DFT results

ThP2O7 [Pa-3] / r2SCAN shifted to the HSE06 gap / direct absorption onset at α = 10 μm⁻¹ 7.68 eV / α at 589 nm (direct transitions only) 0.00 per μm / theoretical maximum power conversion efficiency of a 0.5 μm thick solar cell from direct absorption 0.0 %
MgGa2GeP4 [#121] / HSE06 / calculated bandgap 2.2 eV
Mg2CdHgTe4 [P3m1], +2% biaxial strain in the (0001) plane, other dimensions held / SevenNet-l3i5+D3(BJ) (machine-learned potential) (remark: without LO-TO splitting) / highest optical phonon frequency at Γ 227 cm-1
CuNiMn4Se8 [#216] / r2SCAN / copper 3d occupation number per atom 9.6 / band center ε_3d − EF of occupied Cu states -2.61 eV / nickel 3d occupation number per atom 8.7 / band center ε_3d − EF of occupied Ni states -2.16 eV / manganese 3d occupation number per atom 5.3 / band center ε_3d − EF of occupied Mn states -3.57 eV
Hf2ZrNb [P4/mmm] / r2SCAN / intensity reflection coefficient at 450 nm 40 % / intensity reflection coefficient at 550 nm 47 % / intensity reflection coefficient at 633 nm 61 % / intensity reflection coefficient at 650 nm 64 %
dihafnium silicide (Hf2Si) [#140] / optB88-vdW / average DOS within approximately ±0.4 eV of the Fermi level 0.475 states/eV per atom
KMnTc2O8 [#164] / r2SCAN / Drude plasma energy ħΩ_p 0.99 eV / RMS Fermi velocity 1.24 ×10⁵ m/s / λ × ρ0 67.7 ×10⁻¹⁶ Ω m² / plasma frequency along the direction where it is lowest 0.39 eV / max. plasma freq. 1.18 eV / ρ0λ along the best axis 48.6 ×10⁻¹⁶ Ω m²
SrAs2Sc2O7 [#155] / PBEsol / K0 49 GPa
cubic perovskite RbPbF3 [Pm-3m], electrons / r2SCAN + SOC / Seebeck coefficient S at T = 900 K and doping concentration 1e+18 cm⁻³ -534 uV/K / Seebeck coefficient S at T = 900 K and doping concentration 1e+19 cm⁻³ -338 uV/K / Seebeck coefficient S at T = 900 K and doping concentration 1e+20 cm⁻³ -160 uV/K
C8H18N2Te4 [#12], at 0.5 GPa / r2SCAN+D3(BJ) / average volume per atom 12 Å³ per atom
Sc4As3Se [Cmmm] / r2SCAN / K0 91 GPa
Ag(OH)F [#19] / r2SCAN / avg. Bader vol. (Ag) 15.5 Å³ / avg. Bader vol. (O) 13.2 Å³ / avg. Bader vol. (H) 1.4 Å³ / avg. Bader vol. (F) 13.5 Å³
SrTiGe3 [P63/mmc] / r2SCAN / λ at the reflectance dip 610 nm / reflectance at the dip 46 %
CsNa3S2 [#115] / PBEsol / ΔHf -1.0 eV per atom
Cu2CdSn3S8 [#166] / r2SCAN / basal-plane hole effective mass 0.79 m_0 / effective hole mass along the crystallographic c axis 5.5 m_0
Ba2GaBiO [P21/m] / r2SCAN+rVV10 / energy above the convex hull 68 meV/atom / atomisation energy per atom 4.16 eV per atom / mass density 6.14 g/cm3 / formation energy per atom including spin-orbit coupling -1.573 eV per atom
KCoP3O9 [#188] / r2SCAN+U and HSE06 / electronic contribution to the dielectric constant 2.45 / vibrational part of the static dielectric constant 2.91 / refraction index 1.57 / optical anisotropy Δn 0.004 / sub-bandgap reflectance 0.049 / αel 14.6 Å³ per formula unit
SnO(001) (P4/nmm) grown on LaAsTe(100) (Pnma) / r2SCAN+rVV10 with HSE06 band edges / VBM of SnO relative to LaAsTe -0.42 eV / CBM of SnO relative to LaAsTe -0.63 eV
Al4B2N2As3P [#1], at 15 GPa / HSE06 / average volume per atom 13 Å³ per atom
BaMgTiF7 [#14] / r2SCAN+U / C11 86.8 GPa / C12 48.5 GPa / C13 40.2 GPa / C22 98.7 GPa / C23 37.5 GPa / C33 115 GPa
Cd5Cu [P-3m1] / HSE06 / ΔHf 0.0 eV per atom
amorphous AlN, interstitial silver, mean over sites / HSE06 (remark: this method failed its lab check in oxides; a learned potential made the glass; often metastable) / (2+/1+) defect level above the top of the valence band 0.14 eV / (2+/1+) defect level below the bottom of the conduction band 3.38 eV
Ba3Al2F12 [Pnnm], self-trapped hole / r2SCAN / energy gain of the trapped state over the delocalized state 2.08 eV / Et − Ev 4.84 eV / structural distortion energy ΔE_dist 2.76 eV
C6H12CaO14P2 [#2], conduction-band electrons / HSE06 + SOC / (S²σ/τ)_max at T = 300 K 6.3 ×10¹⁰ W/(m K² s) / (S²σ/τ)_max at T = 600 K 10 ×10¹⁰ W/(m K² s) / (S²σ/τ)_max at T = 900 K 11 ×10¹⁰ W/(m K² s)
AlHfPd2 [#123], on the lattice of MgHfPd2 / HSE06 / calculated bandgap 0.0 eV [experimental value: unstrained AlHfPd2 (L2_1, Fm-3m): band gap = 0 eV (a metal, no gap)]
Bi2MoO6(120) (Pca2_1) grown on SiO2(10-10) (P3_221) / r2SCAN+rVV10 with HSE06 band edges / VBM of Bi2MoO6 relative to SiO2 1.03 eV / CBM of Bi2MoO6 relative to SiO2 -3.79 eV
Ba2CaTe2 [P4/mbm] / r2SCAN+rVV10 / avg. Bader vol. (Ba) 30.3 Å³ / avg. Bader vol. (Ca) 32.8 Å³ / avg. Bader vol. (Te) 48.6 Å³
GaV3O8 [#8], (010) facet, GaV3O8-terminated, with GaV3O8 beneath / r2SCAN+U / direction-averaged surface stress (tensile positive) 1.7 N/m
Sr2IrO5 [#14], double counting: following, kelvin: 600 / r2SCAN+DMFT at 600 K, paramagnetic / energy gap from paramagnetic DMFT 0.0 eV / maximum persistent local magnetic moment along one axis in the paramagnetic state (DMFT) 1.82 μ_B / largest instantaneous local magnetic moment along one axis from DMFT 2.25 μ_B
Mg4Cu3 [P6/mmm] / r2SCAN / interband contribution to ε2 at 3 eV 5.3 / interband contribution to ε2 at 5 eV 2.6
ZrFe3B2 [P6/mmm] / r2SCAN / K0 188 GPa
C5FeO5 [#15], at 1.5 GPa / DD-r2SCANH / calculated minimum direct energy gap 6.533 eV